formula; symmetry; case; method; calculated bandgap [eV]
wolframite InTaO4; P2/c, monoclinic; +2.25% shear strain between [100] and [010]; r²SCAN; 4.26
NaCaYCl6; P-31c, trigonal; -; r2SCAN+rVV10; 5.35